Simulation summary

| compound | space group | theory | avg. distance from P to its 4 NNs [angstrom] |
|---|---|---|---|
| ordered InAs0.5P0.5 | Cm, monoclinic | DFT-r2SCAN | 2.574 |